Task: estimate the r²SCAN+rVV10 result for CuVP2Se6 (space group P1).
Answer: cell volume per atom 23 Å^3/atom

Task: estimate the HSE06 + spin-orbit coupling result for electrons in C12H10Br4Hg2N4 (space group P-1).
Answer: peak thermoelectric power factor per relaxation time at 300 K 6.7 ×10¹⁰ W/(m K² s), peak thermoelectric power factor per relaxation time at 600 K 7.0 ×10¹⁰ W/(m K² s) and peak thermoelectric power factor per relaxation time at 900 K 5.8 ×10¹⁰ W/(m K² s)